crystal; space group; system; theory; remark; result
FeTaP; Pnma; -; PBEsol with spin–orbit coupling; -; "Drude plasma frequency in the a direction 1.6 eV; b-axis plasma energy 1.9 eV; c-axis plasma frequency 1.6 eV"
Mg2Cu3SbO6; R-3c; p-type transport; r2SCAN with spin–orbit coupling; The undoped crystal's own electrons and holes change the coefficient by 10 μV/K or more up to 10¹⁸ per cm³ at 900 K, and the second set's often at heavier doping and lower temperature too. Those values hang on the gap, and on giving electrons and holes the same relaxation time. r2SCAN usually makes a gap too narrow. HSE06 gives these bands a gap of 2.50 eV; "Seebeck coefficient at 900 K and a carrier concentration of 1e+18 cm⁻³ 866 μV/K; Seebeck coefficient at 900 K and a carrier concentration of 1e+19 cm⁻³ 692 μV/K; Seebeck coefficient at 900 K and a carrier concentration of 1e+20 cm⁻³ 494 μV/K; Seebeck coefficient at 900 K and a carrier concentration of 1e+21 cm⁻³ 293 μV/K"
Mn11Nb2ZrHf5; Pm; -; DFT-r2SCAN; -; "calculated density 9.48 g cm⁻³; signed distance to the hull of all other phases (positive above) 33 meV atom⁻¹; cohesive energy per atom 4.65 eV atom⁻¹; D(EF) 0.69 per eV per atom"
AlMnY2C; P4/mmm; -; DFT-r2SCAN; -; "imaginary dielectric function ε2 (interband only) at 3 eV 12; imaginary dielectric function ε2 (interband only) at 5 eV 5.0"